Compound	Symmetry	Functional	Result
Zn₂Pt₂Ca	I4/mmm	r²SCAN	mean Bader charge (Ca) 1.47 e; mean Bader charge (Pt) -1.06 e; mean Bader charge (Zn) 0.33 e
Fe₂MgO₄	Cmcm	r²SCAN+U	mean Bader charge (Mg) 1.77 e; mean Bader charge (Fe) 1.89 e; mean Bader charge (O) -1.39 e
C₁₆H₁₈RuS₂	P1̄	r²SCAN+rVV10	mean Bader charge (Ru) 0.76 e; mean Bader charge (C) -0.07 e; mean Bader charge (H) 0.04 e; mean Bader charge (S) -0.22 e
Ba5As2O2	Fmmm	r²SCAN+rVV10	mean Bader charge (Ba) 1.35 e; mean Bader charge (As) -1.91 e; mean Bader charge (O) -1.47 e